Calculations on tetragonal Ca₂AgGa₇ (P4̄m2) with DFT-r2SCAN yield a worst-axis ρ0λ of 64.2 ×10⁻¹⁶ Ω m².

Calculations on tetragonal CaPdP (I4₁md) with DFT-r2SCAN yield a worst-axis ρ0λ of 23.6 ×10⁻¹⁶ Ω m².